Q: What does r2SCAN+rVV10 give for Am2I5 (space group P21/m)?
A: The energy above hull is 0.0 meV/atom, the cohesive energy is 3.31 eV/atom, the states at Fermi level is 1.02 per eV per atom, the unenhanced Sommerfeld coefficient is 16.73 mJ/(mol K²), the density is 6.68 g/cm³ and the formation energy with spin-orbit coupling is -1.498 eV/atom.